DFT results

r²SCAN gives a substitutionally disordered alloy of HfxCr1−xN (x = 0.25) (space group Fm-3m) an average nearest-neighbor distance d(Hf–N) of 2.18 angstrom and an average nearest-neighbor distance d(Cr–N) of 2.13 angstrom.

r²SCAN predicts that a random alloy of Ta0.5Cr0.5Si2 (space group P6222) has an average nearest-neighbor distance d(Ta–Si) of 2.64 angstrom and an average nearest-neighbor distance d(Cr–Si) of 2.58 angstrom.

r²SCAN+rVV10 gives a random alloy of AgInTe1.25Se0.75 (space group I-42d) an average nearest-neighbor distance d(Ag–Te) of 2.77 angstrom, an average nearest-neighbor distance d(Ag–Se) of 2.65 angstrom, an average nearest-neighbor distance d(In–Te) of 2.79 angstrom and an average nearest-neighbor distance d(In–Se) of 2.62 angstrom.